Co2FeF6 (space group P42/mnm)
functional: hybrid DFT (HSE06)
calculated least direct gap: 3.54 eV

CuGaOTe (space group #129)
functional: BEEF-vdW
calculated band gap: 0.00 eV